Formula; Space group; Method; Result
Al1 Ga1 P2 S8; P222; r2SCAN+rVV10 and r2SCAN; "hole Frohlich coupling 1.34; hole polaron binding 68 meV; mean longitudinal polar phonon 50 meV"
Ca1 Se3 Sr2; Immm; r2SCAN+rVV10 and r2SCAN; "hole Frohlich coupling 2.06; hole polaron binding 58 meV; hole polaron mass 1.1 m_e; mean longitudinal polar phonon 27 meV"
Ba1 O5 Se2; P21/c; r²SCAN; "hole Frohlich coupling 8.98; mean longitudinal polar phonon 36 meV"
Cl1 Rh1 Te1; C2/m; r2SCAN+rVV10 and r2SCAN; "hole Frohlich coupling 0.788; hole polaron binding 19 meV; hole polaron mass 1.5 m_e; mean longitudinal polar phonon 24 meV"
BaAg2GeSe2S2; C2; r2SCAN+rVV10 and r2SCAN; "hole Frohlich coupling 1.35; hole polaron binding 25 meV; hole polaron mass 0.55 m_e; mean longitudinal polar phonon 18 meV"
AgInSnTe4; I-4; r2SCAN+rVV10 and r2SCAN; "hole Frohlich coupling 0.354; hole polaron binding 5.9 meV; hole polaron mass 0.39 m_e; mean longitudinal polar phonon 17 meV"
S4 Si1 Sn2; P21/c; r2SCAN+rVV10 and r2SCAN; "hole Frohlich coupling 2.50; hole polaron binding 62 meV; hole polaron mass 2.0 m_e; mean longitudinal polar phonon 25 meV"
C8H10K2N2Zn; C2/c; r2SCAN+rVV10 and r2SCAN; "hole Frohlich coupling 9.62; mean longitudinal polar phonon 28 meV"